DFT results

Within r2SCAN+rVV10, orthorhombic CoBaGe (Cmme) is found to have a states at the Fermi level per eV per atom of its element (Ba 5d) of 0.61, a states at the Fermi level per eV per atom of its element (Co 3d) of 0.41, a states at the Fermi level per eV per atom of its element (Ge 4s) of 0.015 and a states at the Fermi level per eV per atom of its element (Ge 4p) of 0.22.
Within PET-OMat-S (machine-learned potential), rhombohedral Zn4BeS3Te2 (R3m) (ε_biax = +1% in the (10-10) plane) is found to have a lowest optical phonon at the zone centre (negative if imaginary) of 32.73 cm⁻¹.
Within r2SCAN, tetragonal Sn2Pd4Ba (I4/mcm) is found to have an absorption of a small sphere in water (400 to 700 nm) of 25 μm²/μm³ and an absorption of a small sphere in water (700 to 1350 nm) of 7.0 μm²/μm³.
A Pd interstitial (Pd_{i}) in orthorhombic Pd3Rb2Se4 (Fddd) was studied in r2SCAN+rVV10 with HSE06 band edges (remark: further charges may be stable), where its unpaired electrons (charge +1) equals 1 and its unpaired electrons (charge 0) equals 0.00.
Within r2SCAN+rVV10 with HSE06 band edges, La substituting for Ba (La_{Ba}) in orthorhombic InBiBa2S5 (Cmc21) (under growth conditions most conducive to the defect, on the 4a site at (0, 0.13, 0.37)) is found to have a formation energy with Fermi level in mid gap of -0.04 eV.
tetragonal CuMgAs (P4/nmm) was studied in r2SCAN + spin-orbit coupling (remark: The undoped crystal's own electrons and holes change the coefficient by 10 μV/K or more up to 10¹⁹ per cm³ at 300 K, up to 10²⁰ at 600 K and up to 10²⁰ at 900 K, and the second set's often at heavier doping and lower temperature too. Those values hang on the gap, and on giving electrons and holes the same relaxation time. r2SCAN usually makes a gap too narrow. HSE06 gives these bands a gap of 0.16 eV), where its undoped Seebeck coefficient with scattering by density of states (300 K) equals 98 μV/K, its undoped Seebeck coefficient with scattering by density of states (600 K) equals 63 μV/K and its undoped Seebeck coefficient with scattering by density of states (900 K) equals 49 μV/K.
Within r2SCAN, orthorhombic In2PdY5 (Pbam) is found to have a states at the Fermi level of 0.72 per eV per atom.
cubic MgK6Br8 (Fm-3m) (temp. 300 K) was studied in r2SCAN+rVV10, where its cubic forces at classical thermal displacements percent of harmonic equals 30, its four phonon percent of heat carrying phonons scattering equals 14 and its tunnelling percent of conductivity equals 21.
orthorhombic RuMgY2 (Pnma) was studied in r2SCAN, where its colour CIELAB (L*) equals 80, its colour CIELAB (a*) equals 1, its colour CIELAB (b*) equals -3 and its colour CIELAB (C*) equals 3.
Within r2SCAN, trigonal Al3CuPd (P3m1) is found to have a bulk modulus of 128 GPa.
monoclinic WYN3 (Pm) was studied in r2SCAN + spin-orbit coupling, where its valence spin splitting equals 5 meV, its valence spin splitting coefficient α equals 0.22 eV Å, its conduction spin splitting equals 8 meV and its conduction spin splitting coefficient α equals 0.34 eV Å.
Within r2SCAN, orthorhombic Hf2BaN3 (Immm) (remark: metallic, and in good metals electrons carry most of the heat) is found to have a bulk over shear modulus of 1.91, a longitudinal sound speed of 5.35 km/s, a transverse sound speed of 2.97 km/s, a mean sound speed of 3.31 km/s, a Debye temperature of 397 K and a minimum lattice thermal conductivity of 1.0 W/(m K).
Al substituting for Ti (Al_{Ti}) in baddeleyite-type TiO2 was studied in r2SCAN with HSE06 band edges, where its emission width at 300 K (electron capture at charge 0) equals 0.55 eV.
Within PET-MAD-S 1.6 (machine-learned potential), tetragonal Rh2Zr2SbAs (P-4m2) is found to have a shear modulus (Hill average) of 59.30 GPa, a Young's modulus (Hill average) of 155.8 GPa, an energy of mixing from ZrRhSb and ZrRhAs in the F-43m structure of 13.62 meV/atom, a Poisson's ratio (Hill average) of 0.314, a longitudinal speed of sound in a polycrystal of 5.172 km/s and a transverse speed of sound in a polycrystal of 2.695 km/s.
Hf4TiCrC4 (C2/m) was studied in r2SCAN, where its lattice constant a equals 15.21 Å, its lattice constant b equals 3.183 Å and its lattice constant c equals 5.575 Å.
Within HSE06, triclinic ZnMgSi2Sb3P (P1) ([001] axis strained uniaxially by +1.6%) is found to have a lattice constant a of 5.975 Å, a lattice constant b of 6.079 Å, a lattice constant c of 7.228 Å, a density of 4.245 g/cm³, a mean distance to the nearest neighbour of 2.448 Å and a shortest distance from Si to its first shell of neighbours of 2.294 Å.